Computed values

Tl2SrCaBr6 in R3, #146
functional: r²SCAN+rVV10
Ca NQCC (absolute value): 0.426 MHz
highest NQR transition frequency for Ca: 0.091 MHz

Zr2PtAl3 in R-3m, #166
functional: r2SCAN meta-GGA
Al NQCC (absolute value): 3.84 MHz
highest NQR transition frequency for Al: 1.05 MHz

ScHf4In in Cmmm
functional: r2SCAN meta-GGA
In NQCC (absolute value): 62.7 MHz
highest NQR transition frequency for In: 10.3 MHz

Sr5Ca2Mg in Pbam
functional: r2SCAN meta-GGA
Mg NQCC (absolute value): 2.73 MHz
highest NQR transition frequency for Mg: 0.806 MHz

Pd3B in P6322, #182
functional: r2SCAN meta-GGA
B NQCC (absolute value): 0.061 MHz
highest NQR transition frequency for B: 0.030 MHz

SrIr4In2Ge4 in I-42m, #121
functional: r2SCAN meta-GGA
In NQCC (absolute value): 425 MHz
highest NQR transition frequency for In: 69.2 MHz
principal EFG component Vzz at the Ge site: -18.9 ×10²¹ V/m²
electric field gradient asymmetry η at the germanium nucleus: 0.11
Ge NQCC (absolute value): 89.6 MHz
highest NQR transition frequency for Ge: 14.9 MHz

C14H13N5OZn in P-1, #2
functional: r²SCAN+rVV10
O NQCC (absolute value): 8.36 MHz
highest NQR transition frequency for O: 2.23 MHz

C19H13ClO in Pc, #7
functional: r²SCAN+rVV10
Cl NQCC (absolute value): 67.1 MHz
highest NQR transition frequency for Cl: 33.6 MHz